First-principles data

VNi3Pt6 (space group No. 11) was studied in DFT (r2SCAN), where its theoretical bandgap energy equals 0.00 eV.

titanium monoselenide (space group No. 62) (-2.4% (001) biaxial strain) was studied in GAM, where its reflectance R at λ = 589 nm equals 47.23 %, its 589 nm refractive index equals 2.901, its imaginary part of the refractive index at 589 nm equals 2.602, its 193 nm refractive index equals 1.554 and its imaginary part of the refractive index at 193 nm equals 2.408.

Within DFT (r2SCAN), CuZrF6 (space group I4/mmm) is found to have a μ_0M_s of 0.089 T.

Within HSE06+D3, chalcopyrite ZnGeSb2 is found to have a formation energy of 0.01 eV atom⁻¹.

Within r2SCAN+rVV10, Cs2TeCl4F2 (space group No. 139) is found to have a principal component of the electric field gradient at the cesium site of -3.22 ×10²¹ V/m², a Cs-site field-gradient asymmetry parameter of 0.00, an absolute value of the nuclear quadrupole coupling constant of cesium of 0.267 MHz, a highest Cs NQR frequency of 0.057 MHz, a principal component of the electric field gradient at the tellurium site of 11.3 ×10²¹ V/m² and a Te-site field-gradient asymmetry parameter of 0.00.

In experiments on ICl (P21/c), the formation enthalpy is -8.03 kcal/mol (298 K). Within r2SCAN+rVV10, ICl (space group P21/c) is found to have a formation energy of -0.25 eV atom⁻¹.

C14 Laves phase TiFe2 (space group P63/mmc) was studied in DFT (r2SCAN), where its μ_0M_s equals 1.00 T and its spin polarization at the Fermi level equals -11 %.

Dy2O3 (110) [Ia-3] with a HfO2 (110) [Fm-3m] overlayer was studied in r2SCAN+rVV10, where its work of separation equals 3.27 J m⁻², its shortest nearest-neighbor distance across the interface equals 2.08 Å and its interface dipole Δ equals 1.20 eV.

Within r2SCAN+SOC, hole carriers in CrVO4-type thallium(III) phosphate is found to have a thermopower at 900 K for a doping level of 1e+18 cm⁻³ of 780 μV K⁻¹, a thermopower at 900 K for a doping level of 1e+19 cm⁻³ of 584 μV K⁻¹, a thermopower at 900 K for a doping level of 1e+20 cm⁻³ of 387 μV K⁻¹ and a thermopower at 900 K for a doping level of 1e+21 cm⁻³ of 200 μV K⁻¹.

The (101) surface of La4GeN3 (space group P21/m) was studied in DFT (r2SCAN) (remark: on (101), N next to La, H to N), where its r2SCAN final-state (FS) energy of NH3 split into neighbouring adsorbates equals -0.99 eV.

Within DFT (r2SCAN), Ba3InRu2O9 (space group P63/mmc) is found to have a me* of 18.00 m₀.

Within r2SCAN+rVV10 with HSE06 band edges, a S_Br center in praseodymium oxybromide (space group No. 129) (in the growth limit that most favours this defect) is found to have a defect formation energy of the 0 charge state for EF at the valence band edge of 1.25 eV and a defect formation energy of the -1 charge state for EF at the valence band edge of 3.12 eV.

CaTi4(PO4)6 (space group R-3) was studied in r2SCAN+SOC, where its spin-splitting energy ΔE (VB) equals 0.00 meV, its k-linear spin-splitting coefficient of the valence band equals 0.00 eV Å, its conduction-band spin splitting equals 0.00 meV and its spin-splitting parameter α of the conduction band equals 0.00 eV Å.

K2PbP2O7 (space group No. 2) was studied in DFT (r2SCAN), where its conduction-band density-of-states effective mass equals 1.4 m₀, its CB effective density of states at 300 K equals 4.1e+19 per cm³, its energy offset of the second conduction band from the first equals 0.17 eV, its valence-band hole effective mass equals 11 m₀, its mh* (DOS) equals 13 m₀ and its effective valence band density of states (300 K) equals 1.1e+21 per cm³.

silicon tetrafluoride (space group No. 217) was studied in r2SCAN+rVV10, where its phonon contribution to the Helmholtz free energy (T = 50 K) equals 73 meV per atom, its phonon contribution to the Helmholtz free energy (T = 100 K) equals 69 meV per atom, its phonon contribution to the Helmholtz free energy (T = 200 K) equals 54 meV per atom, its phonon contribution to the Helmholtz free energy (T = 298 K) equals 31 meV per atom, its phonon contribution to the Helmholtz free energy (T = 600 K) equals -74 meV per atom and its phonon contribution to the Helmholtz free energy (T = 1000 K) equals -267 meV per atom.

A v_Ta (q = 0) center in LaTa3O9 (space group No. 11) (tantalum-rich environment, lattice site 4f at (x, y, z) = (0.48, 0.01, 0.7)) was studied in DFT (r2SCAN), where its unrelaxed defect formation energy equals 19.76 eV and its Δμ_tot equals 1 Bohr magnetons.

Within r2SCAN+rVV10, silicon lithium strontium oxide glass (Li/(Si+Li+Sr) = 0.25, Sr/(Si+Li+Sr) = 0.25) (remark: a learned potential made the glass) is found to have a harmonic cV at 500 K of 0.825 kJ/(kg K) and a harmonic cV at 600 K of 0.867 kJ/(kg K).

Ir3Ge7 (100) [Im-3m] with a TaN (11-20) [P-62m] overlayer was studied in r2SCAN+rVV10, where its shortest nearest-neighbor distance across the interface equals 1.94 Å.

Experimentally, ZnAl2S4 (Fd-3m) has a density of 3.3 g/cm³ (spinel, experimental density). Within DFT (r2SCAN), spinel zinc thioaluminate is found to have an elastic shear modulus of 50.7 GPa, an elastic modulus of 129 GPa, a ν of 0.27, a D_calc of 3.27 g/cm^3, a B of 94.6 GPa and a universal anisotropy index A^U of 0.99.

Within DFT (r2SCAN), Sr2ZnSi (space group No. 11) is found to have an average volume per atom of 29.4 Å³/atom.

Within DFT (r2SCAN), AgSiF6 (space group No. 2) is found to have a Curie temperature TC of 2.7 K, a T_MFA of 4.2 K, a Curie–Weiss θ of 4.2 K, a magnon bandwidth of 3.9 meV, a quadratic spin-wave dispersion coefficient of 5.7 meV Å² and a magnetic exchange stiffness (Aex) of 0.02 pJ/m.

RbK2CrO4 (space group No. 42) was studied in r2SCAN+SOC, where its orbital moment of Cr for c-axis magnetisation equals -0.003 Bohr magnetons and its orbital magnetic moment of chromium with spins along the a axis equals -0.018 Bohr magnetons.

Fr3UF7 (space group Cm) was studied in r2SCAN+U, where its valence-band separation Ev1 − Ev2 within the VBM spin channel equals 0.09 eV.

Within r2SCAN+SOC, hole carriers in Ge4Se3S (space group No. 31) (remark: The undoped crystal's own electrons and holes change the coefficient by 10 μV/K or more up to 10¹⁸ per cm³ at 900 K, and the second set's often at heavier doping and lower temperature too. Those values hang on the gap, and on giving electrons and holes the same relaxation time. r2SCAN usually makes a gap too narrow. HSE06 gives these bands a gap of 1.11 eV) is found to have a maximum S²σ/τ at 300 K of 19 ×10¹⁰ W/(m K² s), a maximum S²σ/τ at 600 K of 56 ×10¹⁰ W/(m K² s) and a maximum S²σ/τ at 900 K of 96 ×10¹⁰ W/(m K² s).